First-principles data

Calculations on Zr2RhNiCu2In2 (space group P-4m2) with OFR2 yield a DOS within ~0.4 eV of E_F of 0.574 states/eV per atom.
Calculations on ScMg₂SnC (space group #123) with r2SCAN meta-GGA (remark: metallic, and in good metals electrons carry most of the heat) yield a Pugh's ratio B/G of 1.47, a longitudinal wave speed c_L of 6.22 km s⁻¹, a transverse sound velocity of 3.72 km s⁻¹, a mean sound speed of 4.12 km s⁻¹, a characteristic Debye temperature Θ of 470 K and an amorphous limit of the lattice thermal conductivity of 1.1 W/mK.
With r²SCAN + spin-orbit coupling, we obtain for CaSn2S3 (space group P-3m1) an E_g (r2SCAN+SOC) of 0.63 eV.
With r2SCAN meta-GGA, we obtain for Ta₃Fe₇NiPt (space group #156) a ΔE_f of -0.14 eV/atom.